Simulation summary

compound	space group	theory	result
CuGaSSe	P3m1, No. 156	PET-OMat-S (machine-learned potential)	unit cell volume 85.16 Å³; number of formula units Z 1
Cu2AlGaSe2Te2	C2	PET-OMat-S (machine-learned potential)	unit cell volume 403.3 Å³; number of formula units Z 2
MgO$_{5}$Sn$_{2}$	Cm, No. 8	r2SCAN+rVV10	unit cell volume 205.3 Å³; number of formula units Z 2; volume per atom 12.83 Å³
MoNa$_{2}$O$_{6}$Ti	R3, No. 146	r2SCAN	unit cell volume (hexagonal axes) 338.4 Å³; number of formula units Z 3; volume per atom 11.28 Å³
AlF$_{4}$Ga$_{2}$InO$_{4}$	Amm2, No. 38	HSE06	unit cell volume (24 atoms) 291.4 Å³
RhSiSr	P4/nmm, No. 129	PBEsol	unit cell volume (Z = 2) 140.6 Å³; volume per atom 23.43 Å³
NPbSbZr	P3m1, No. 156	PBE	unit cell volume (4 atoms) 97.11 Å³
CdZn2Te3	Imm2	PET-OMat-S (machine-learned potential)	unit cell volume (Z = 2) 379.9 Å³
GeMnO$_{3}$ ilmenite	-	r2SCAN+U	unit cell volume (hexagonal axes) 314.1 Å³; number of formula units Z 6
BiCa$_{16}$FO$_{31}$Si$_{7}$	Pm, No. 6	PBE0	unit cell volume 789.6 Å³; number of formula units Z 1
Co$_{2}$CuGe$_{4}$MnSc$_{2}$	C222, No. 21	r2SCAN	unit cell volume (Z = 2) 310.2 Å³
Ge$_{2}$SSe	Pmc2$_{1}$, No. 26	LDA	unit cell volume 161.0 Å³; number of formula units Z 2
GaNiV	F$\bar{4}$3m, No. 216	r2SCAN	unit cell volume (Z = 4) 167.9 Å³
NiCuAl5	Cm	SevenNet-l3i5 (machine-learned potential)	unit cell volume 203.0 Å³; number of atoms in the cell 14
Ac$_{2}$CaInN	P4/mmm, No. 123	r2SCAN+rVV10	unit cell volume 141.6 Å³; number of formula units Z 1
ReO3-type F$_{3}$Sc	-	LDA	unit cell volume 62.30 Å³; number of formula units Z 1; volume per atom 15.57 Å³
In2TeSe	P63mc	HSE06+D3	unit cell volume 266.9 Å³; number of formula units Z 2
O$_{64}$PaSr$_{24}$V$_{15}$	R3m, No. 160	r2SCAN	unit cell volume (hexagonal axes, 312 atoms) 4455 Å³; volume per atom 14.28 Å³
AuK$_{2}$O$_{4}$P	P2$_{1}$/m, No. 11	r2SCAN	unit cell volume 271.0 Å³; number of formula units Z 2; volume per atom 16.94 Å³
AuHfIn	F$\bar{4}$3m, No. 216	MS0	unit cell volume (12 atoms) 259.5 Å³; volume per atom 21.63 Å³
CaTl2Br4	C2/m	HSE06	unit cell volume (Z = 2) 512.6 Å³
HfInIrMg	F$\bar{4}$3m, No. 216	PBEsol+D3(BJ)-ATM	unit cell volume (16 atoms) 271.4 Å³; volume per atom 16.96 Å³
Pb$_{2}$SeTe	P4/mmm, No. 123	PET-OMAD-S (machine-learned potential)	unit cell volume 124.5 Å³; number of formula units Z 1; volume per atom 31.12 Å³
CoFeO$_{8}$P$_{2}$	P2$_{1}$/m, No. 11	PBE+U	unit cell volume 284.2 Å³; number of atoms in the cell 24
HfPdAg	I4mm	vdW-DF2	unit cell volume 116.1 Å³; number of atoms in the cell 6; volume per atom 19.36 Å³
Cu$_{2}$O$_{4}$PdZn	C2/c, No. 15	r2SCAN	unit cell volume 365.1 Å³; number of formula units Z 4
BiNb2O7	P21/c	r2SCAN+rVV10	unit cell volume (Z = 8) 1075 Å³; volume per atom 13.44 Å³
Al$_{2}$Cu$_{2}$Pt	P3m1, No. 156	LDA	unit cell volume (Z = 1) 71.14 Å³; volume per atom 14.23 Å³
Sr(OH)2	Cm	r2SCAN+rVV10	unit cell volume (Z = 2) 130.3 Å³
Al$_{3}$NiPdPtZr$_{3}$	P$\bar{6}$, No. 174	r2SCAN	unit cell volume (Z = 1) 153.8 Å³; volume per atom 17.09 Å³
ZrPd2In	P63/mmc	PBEsol	unit cell volume 145.4 Å³; number of atoms in the cell 8
Cd$_{2}$Cs$_{2}$Po$_{2}$S	C2/m, No. 12	LDA	unit cell volume 516.0 Å³; number of formula units Z 2